formula & space group & system & functional & remark & result \\
\hline
tetragonal Mo$_3$TaNb$_2$ & P4mm & - & TM & - & ΔE$_f$ -0.12 eV per atom \\
orthorhombic WTiP$_2$ & Imm2 & - & r2SCAN & - & mean Bader charge on titanium atoms 1.46 e; mean Bader charge on tungsten atoms 0.81 e; mean Bader charge on phosphorus atoms -1.14 e \\
CdWS4 & I41/a & - & HSE06 & - & cell volume per atom 29.4 Å^3/atom \\
triclinic InSe$_3$ & P1 & freestanding sheet, 2-layer & rVV10 & - & cleaving energy 0.39 J/m2 \\
orthorhombic Pd$_2$La$_2$Ge & Immm & - & r2SCAN & - & CIE L* 76; CIELAB a* (+ red, − green) -2; CIELAB b* 3; chroma C* 4 \\
V6O13 & Cm & - & r²SCAN+U & metallic, and in good metals electrons carry most of the heat & ratio of bulk to shear moduli (K/G) 2.37; v$_l$ 8.26 km s⁻¹; transverse elastic wave velocity v$_t$ 4.29 km s⁻¹; average elastic wave velocity v$_m$ 4.80 km s⁻¹; Debye temperature 634 K; minimum lattice thermal conductivity 1.8 W m-1 K-1 \\
hexagonal Sn$_3$Y$_5$ & P6$_3$/mcm & - & r2SCAN & - & Y 4d projected DOS at the Fermi level (states/eV per Y atom) 0.72; Sn 5s projected DOS at the Fermi level (states/eV per Sn atom) 0.006; Sn 5p projected DOS at the Fermi level (states/eV per Sn atom) 0.071 \\
C7H6AgF3N2O2 & P-1 & - & r²SCAN+rVV10 & - & 45 component of the elastic stiffness tensor in Voigt notation 0.2 GPa; 46 component of the elastic stiffness tensor in Voigt notation 0.0 GPa; 56 component of the elastic stiffness tensor in Voigt notation 3.0 GPa \\